{"formula": "Mo₂GaC", "sg": "No. 187", "xc": "r2SCAN meta-GGA", "conventional cell volume (Z = 1) [Å³]": 52.10, "volume per atom [Å³]": 13.03}
{"formula": "Pt3PdBi8", "sg": "R-3", "xc": "DFT (PBE)", "conventional cell volume (hexagonal axes) [Å³]": 952.6, "number of formula units Z": 3, "volume per atom [Å³]": 26.46}
{"formula": "Mn₂Ga₂Si", "sg": "No. 164", "xc": "DFT (PBEsol)", "conventional cell volume (5 atoms) [Å³]": 68.86, "volume per atom [Å³]": 13.77}
{"formula": "rock-salt ScN", "sg": "Fm-3m", "xc": "SCAN", "conventional cell volume [Å³]": 90.75, "number of formula units Z": 4}
{"formula": "AlB₃P₂Sb₂", "sg": "No. 35", "xc": "DFT-LDA", "conventional cell volume (Z = 2) [Å³]": 261.7}
{"formula": "Cs₂TiS₄", "sg": "No. 20", "xc": "r²SCAN+rVV10", "conventional cell volume [Å³]": 796.0, "number of atoms in the cell": 28, "volume per atom [Å³]": 28.43}
{"formula": "chalcopyrite cadmium tin arsenide", "xc": "SCAN+rVV10", "conventional cell volume (Z = 4) [Å³]": 448.1, "volume per atom [Å³]": 28.00}
{"formula": "ilmenite cadmium titanate", "xc": "r2SCAN meta-GGA", "conventional cell volume (hexagonal axes, 30 atoms) [Å³]": 354.3}